Calculated properties

Formula & Space group & Functional & Result \\
\hline
C1 Li2 O3 & #193 & PBE0 & volume of the conventional unit cell (Z = 2) 96.96 Å³; volume per atom 8.080 Å³ \\
Ni3 Rb2 S4 & #69 & DFT (r2SCAN) & volume of the conventional unit cell (36 atoms) 804.3 Å³ \\
Ag4 Mg3 Y1 & #123 & DFT (r2SCAN) & unit cell volume 158.2 Å³; number of formula units Z 1 \\
SrZrCO & P3m1 & DFT-PBEsol & volume of the conventional unit cell 74.41 Å³; number of formula units Z 1 \\
H2 Tc2 Ti3 & #139 & DFT (r2SCAN) & conventional cell volume (Z = 2) 160.9 Å³ \\
TlInPAs & Pmm2 & DFT (r2SCAN) & unit cell volume 111.8 Å³; number of formula units Z 1 \\
Zr3S2Se2Te2 & C2/m & rev-vdW-DF2 & unit cell volume (18 atoms) 481.1 Å³ \\
Cu2 Y1 Zr1 & #38 & HISS & unit cell volume 157.6 Å³; number of atoms in the cell 8 \\
Co1 Mn1 Si1 Zr1 & #216 & MACE-MPA-0 (machine-learned potential) & conventional cell volume (Z = 4) 216.0 Å³ \\
Cu3 Sb1 Se4 & #42 & DFT-PBE & cell volume V (Z = 4) 776.4 Å³ \\
Hf1 O8 Sn1 Ti2 & #44 & WC & cell volume V 274.7 Å³; number of formula units Z 2 \\
Li2 O6 Ti1 W1 & #146 & DFT-PBE & unit cell volume (hexagonal axes) 310.2 Å³; number of formula units Z 3; volume per atom 10.34 Å³ \\
F1 Lu1 S1 & #129 & DFT (r2SCAN) & cell volume V (6 atoms) 91.86 Å³ \\
SnSiO4 & F-43m & rigid-ion Morse (force field) & volume of the unit cell (24 atoms) 540.8 Å³; volume per atom 22.53 Å³ \\
Bi1 Sb1 Se5 Sn2 & #160 & vdW-DF-cx & volume of the conventional unit cell (hexagonal axes, 27 atoms) 745.1 Å³ \\
Ba2Ca2AsBiS & I4mm & MACE-MPA-0+D3(BJ) (machine-learned potential) & unit cell volume (14 atoms) 467.7 Å³ \\
Ir1 Te1 & #164 & r²SCAN+D4 & volume of the conventional unit cell 94.32 Å³; number of formula units Z 2 \\
TiTcS2Br2 & P-1 & r²SCAN+rVV10 & unit-cell volume (12 atoms) 253.9 Å³ \\
Ga2 In4 P3 Sb3 & #8 & MACE-MPA-0+D3(BJ) (machine-learned potential) & volume of the unit cell (Z = 2) 666.7 Å³ \\
Ag2 S3 Se1 Sn1 Sr1 & #1 & PET-OMat-S (machine-learned potential) & volume of the conventional unit cell (Z = 1) 205.2 Å³ \\
Cr1 Fe11 Si4 & #166 & DFT (r2SCAN) & unit-cell volume (hexagonal axes) 532.8 Å³; number of atoms in the cell 48 \\
Au1 Cu1 Si4 Sn4 & #5 & DFT-PBE & cell volume (Z = 2) 428.5 Å³ \\
Al2 B1 Ga1 N4 & #39 & PET-OMat-S (machine-learned potential) & volume of the conventional unit cell (32 atoms) 306.6 Å³ \\
Al4 Sr1 & #139 & SevenNet-l3i5 (machine-learned potential) & unit cell volume 218.0 Å³; number of atoms in the cell 10 \\